Computed values

compound; symmetry; functional; n(K 3p) per atom summed over filled states; occupied K 3p band center relative to the valence band maximum [eV]; n(U 6d) per atom summed over filled states; occupied U 6d band center relative to the valence band maximum [eV]; n(U 5f) per atom summed over filled states; occupied U 5f band center relative to the valence band maximum [eV]
U3KO9; Cmmm; r²SCAN+U; 6.0; -13.06; 1.6; -3.94; 2.4; -2.45